Simulation summary

According to r2SCAN+U, GaFeCaO$_4$ (space group Cmcm, No. 63) has a splitting between the top valence band and the next same-spin band of 0.01 eV.
At the r2SCAN+SOC level, ordered K$_{0.5}$Na$_{0.5}$HgBr$_3$ (space group R-3, No. 148) shows a spin splitting ΔE$_{VB}$ of 0.00 meV, a spin-splitting parameter α of the valence band of 0.00 eV Å, a spin splitting of the conduction band of 0.00 meV and a spin-splitting strength α in the conduction band of 0.00 eV Å.
According to r2SCAN+SOC, P substituting for C (next to 3 Si and 1 W) in WSi5C6 (space group P2) (1 in 12) has a mean density of states in a window of roughly ±0.4 eV centred on E$_F$ of 0.300 states/eV per atom.
At the DFT-r2SCAN level, Rb2KNpF8 (space group I-4m2) shows a calculated E$_g$ of 0.9 eV.
At the r2SCAN+rVV10 level, PaCuTl$_2$Se$_4$ (space group P2/m, No. 10) shows an atomic volume of 26 Å^3/atom.
At the r2SCAN shifted to the HSE06 gap level, xanthoconite (Ag$_3$AsS$_3$) shows a refractive index in the long-wavelength limit of 2.65, a high-frequency dielectric constant of 7.00, a RI at 589 nm of 2.89, a Δn(λ → ∞) of 0.151, an optical birefringence at 589 nm of 0.233 and a photon energy at which the direct absorption coefficient reaches 1 μm⁻¹ of 2.69 eV. Experiment gives Ag3AsS3 (R3c) a refractive index of 2.7. Experiment gives Ag3AsS3 (proustite, R3c) an electronic permittivity of 6.3 (along c, 295 K) and a size of the birefringence of 0.3 (at 589 nm).
At the DFT-r2SCAN level, Sr2Au3Zn2 (space group Cmcm) shows a K$_0$ of 63 GPa.
At the r2SCAN+rVV10 level, V2MoTe6 (space group C2/m) shows a rigidity modulus of 21.4 GPa, a Young's modulus E of 52.4 GPa, a Poisson's ratio σ of 0.22, a crystallographic density D$_x$ of 6.87 g/cm³, a bulk modulus −V(∂P/∂V) of 28.7 GPa and a universal anisotropy index A^U of 1.9.
According to r2SCAN+SOC, electrons in CdZnTeSe (space group I212121) has a thermopower S with 1e+18 carriers/cm³ at 600 K of -303 μV K⁻¹, a thermopower S with 1e+19 carriers/cm³ at 600 K of -132 μV K⁻¹ and a thermopower S with 1e+20 carriers/cm³ at 600 K of -44 μV K⁻¹.
According to DFT-r2SCAN, a neutral Ga-site vacancy (VGa) in GaCuNa$_2$F$_7$ (space group C2/c, No. 15) (site 4e at 0 0.75 0.25, Ga-rich) (remark: ends as Na on Ga's site beside a vacancy of Na) has a formation energy E$_f$ of 7.5 eV.
According to r2SCAN+rVV10, TlScSe2 (space group R-3m) has an energy above hull (E$_{hull}$) of 0.0 meV per atom, a cohesive energy E$_c$ of 4.45 eV atom⁻¹, a crystallographic density D$_x$ of 6.59 g/cm³ and a formation energy E$_f$ calculated with spin–orbit coupling (SOC) of -1.420 eV atom⁻¹.
According to DFT-PBEsol, Ga$_3$LaMg$_4$ (space group P4/mmm, No. 123) has a lowest optical-branch frequency at the BZ center (negative for an imaginary mode) of 75.42 cm-1, a phonon contribution to the basal-plane electrical resistivity at 300 K of 13.04 uOhm cm, a phonon contribution to the c-axis resistivity at 300 K of 26.74 uOhm cm, an electron-phonon coupling constant λ of 0.260 and an electronic mean free path ℓ at 300 K of 12.92 nm.